[r2SCAN+rVV10] Mg(0001) (P6_3/mmc)/V3B2(201) (P4/mbm): work of separation (WoS) = 2.55 J/m², shortest nearest-neighbour distance across the interface = 2.26 angstrom, ΔΦ (Mg relative to V3B2) = -0.740 eV
[r2SCAN+rVV10] P63/mmc C(0001) on P212121 GeF2(011) (remark: this method failed a lab check: work of separation): work of separation (WoS) = 0.272 J/m²
[r2SCAN+rVV10] P6/mmm BaAg5(0001) on Fd-3m MgAl2O4(111) (remark: this method failed a lab check: work of separation): work of separation (WoS) = 2.36 J/m²
[r2SCAN+rVV10] MgGeAs2(001) (I-42d)/MoO3(100) (Pnma): work of separation (WoS) = 1.18 J/m², shortest nearest-neighbour distance across the interface = 1.98 angstrom, interface dipole Δ = -1.72 eV
[r2SCAN+rVV10] Fm-3m NbN(100) on R-3m LiPb(10-11): work of separation (WoS) = 1.24 J/m², shortest nearest-neighbour distance across the interface = 1.89 angstrom, ΔΦ (NbN relative to LiPb) = 0.0805 eV
[r2SCAN+rVV10] Ag(111) on NiSi(111) (MnP structure): interfacial cleavage energy = 2.22 J/m², adhesion work (no more than twice the surface energy of the metal) = 2.22 J/m², Young's contact angle = 38 °, interfacial distance = 1.87 angstrom
[r2SCAN+rVV10] Cu(100) (Fm-3m)/TiSi2(010) (Fddd): work of separation (WoS) = 3.24 J/m², shortest nearest-neighbour distance across the interface = 2.30 angstrom, ΔΦ (Cu relative to TiSi2) = 0.30 eV
[r2SCAN+rVV10] SrCaSn(001) (Pnma)/WSe2(0001) (P6_3/mmc): work of separation (WoS) = 0.578 J/m², shortest nearest-neighbour distance across the interface = 3.02 angstrom, interface dipole Δ = -1.34 eV
[r2SCAN+rVV10] I4/mmm Ba2SnO4(001) on I41/amd TbPO4(110): work of separation (WoS) = 0.625 J/m², shortest nearest-neighbour distance across the interface = 2.24 angstrom, interface dipole Δ = -2.59 eV
[r2SCAN+rVV10] MgSiAs2(110) (I-42d)/RbPrSe2(10-11) (R-3m): work of separation (WoS) = 0.57 J/m², shortest nearest-neighbour distance across the interface = 2.34 angstrom, interface dipole Δ = 1.82 eV
[r2SCAN+rVV10] Os(0001) on top of Ta2C(01−11): interfacial cleavage energy = 4.78 J/m², adhesion work (no more than twice the surface energy of the metal) = 4.78 J/m², Young's contact angle = 71.9 °, interfacial distance = 2.22 angstrom
[r2SCAN+rVV10] CoAl(110) on top of ε-TaN-type TaN(10−11): interfacial cleavage energy = 3.12 J/m², adhesion work (no more than twice the surface energy of the metal) = 3.12 J/m², Young's contact angle = 80 °, interfacial distance = 1.55 angstrom
[r2SCAN+rVV10] Pm-3m TmMg(110) on P42/mnm FeGa3(101) (remark: this method failed a lab check: work of separation): work of separation (WoS) = 2.90 J/m²
[r2SCAN+rVV10] Xe(110) (Fm-3m)/ScVO4(100) (I4_1/amd): work of separation (WoS) = 0.195 J/m², shortest nearest-neighbour distance across the interface = 3.42 angstrom, interface dipole Δ = -0.537 eV
[r2SCAN+rVV10] P2/c InTaO4(110) on F-43m InP(110): work of separation (WoS) = 0.668 J/m², shortest nearest-neighbour distance across the interface = 2.16 angstrom, interface dipole Δ = 0.199 eV
[r2SCAN+rVV10] TeO2(101) (P4_12_12)/AlN(10-10) (P6_3mc): work of separation (WoS) = 1.80 J/m², shortest nearest-neighbour distance across the interface = 1.81 angstrom, interface dipole Δ = -0.80 eV
[r2SCAN+rVV10] CuAu(101) on top of SnO2-ended BaSnO3(001) (remark: this method failed a lab check: a work of adhesion's change between two substrates): interfacial cleavage energy = 1.50 J/m², adhesion work (no more than twice the surface energy of the metal) = 1.50 J/m², Young's contact angle = 86 °
[r2SCAN+rVV10] AlGa3N4(010) (Cm) [wurtzite (11-20)]/Ta3N5(110) (Cmcm): work of separation (WoS) = 1.78 J/m², shortest nearest-neighbour distance across the interface = 1.87 angstrom, interface dipole Δ = 0.367 eV
[r2SCAN+rVV10] Na(110) on top of CoO-ended PtCoO2(01−11) (remark: this method failed its lab check): interfacial cleavage energy = 1.57 J/m², adhesion work (no more than twice the surface energy of the metal) = 0.53 J/m², Young's contact angle = 0 °
[r2SCAN+rVV10] Cu(001) on top of rutile-type GeO2(100) (remark: this method failed a lab check: a work of adhesion's change between two substrates): interfacial cleavage energy = 1.04 J/m², adhesion work (no more than twice the surface energy of the metal) = 1.04 J/m², Young's contact angle = 119 °
[r2SCAN+rVV10] two-layer MnTe2 (remark: this method failed a lab check: work of separation): reversible work of separation per unit interface area = 0.374 J/m²
[r2SCAN+rVV10] HfS2(0001) (P-3m1)/TlCl(110) (Pm-3m): work of separation (WoS) = 0.290 J/m², shortest nearest-neighbour distance across the interface = 3.34 angstrom, interface dipole Δ = 0.000349 eV
[r2SCAN+rVV10] Ni(110) (Fm-3m)/CrO2(100) (P4_2/mnm): work of separation (WoS) = 2.54 J/m², shortest nearest-neighbour distance across the interface = 1.90 angstrom, ΔΦ (Ni relative to CrO2) = -2.12 eV
[r2SCAN+rVV10] TiSi2(010) (Fddd)/ZnSnAs2(110) (I-42d) (remark: this method failed a lab check: work of separation): work of separation (WoS) = 1.45 J/m²
[r2SCAN+rVV10] P4/mmm FePt(101) on P6/mmm MgB2(0001): work of separation (WoS) = 4.60 J/m², shortest nearest-neighbour distance across the interface = 2.13 angstrom, ΔΦ (FePt relative to MgB2) = -1.18 eV
[r2SCAN+rVV10] I4/mcm CuAl2(110) on P63/mmc Ru(0001): work of separation (WoS) = 4.52 J/m², shortest nearest-neighbour distance across the interface = 2.55 angstrom, ΔΦ (CuAl2 relative to Ru) = -0.674 eV
[r2SCAN+rVV10] YZn(110) (Pm-3m)/LaMg2(110) (Fd-3m): work of separation (WoS) = 2.02 J/m², shortest nearest-neighbour distance across the interface = 2.93 angstrom, ΔΦ (YZn relative to LaMg2) = 0.58 eV
[r2SCAN+rVV10] YH2(110) (Fm-3m)/GaSb(110) (F-43m) (remark: this method failed a lab check: work of separation): work of separation (WoS) = 1.04 J/m²
[r2SCAN+rVV10] CuPd(110) on top of Pt-ended PtCoO2(0001): interfacial cleavage energy = 4.84 J/m², adhesion work (no more than twice the surface energy of the metal) = 3.90 J/m², Young's contact angle = 0 °, interfacial distance = 2.14 angstrom
[r2SCAN+rVV10] YSi2(11-20) (P6/mmm)/Ni3Ge(100) (Pm-3m), lattice match 2: work of separation (WoS) = 4.11 J/m², shortest nearest-neighbour distance across the interface = 2.17 angstrom, ΔΦ (YSi2 relative to Ni3Ge) = -1.29 eV
[r2SCAN+rVV10] Mg(10-10) (P6_3/mmc)/Dy2O3(110) (Ia-3) (remark: this method failed a lab check: work of separation): work of separation (WoS) = 1.29 J/m²
[r2SCAN+rVV10] Ni(001) on top of SnO2(100) (remark: this method failed a lab check: a work of adhesion's change between two substrates): interfacial cleavage energy = 2.13 J/m², adhesion work (no more than twice the surface energy of the metal) = 2.13 J/m², Young's contact angle = 106 °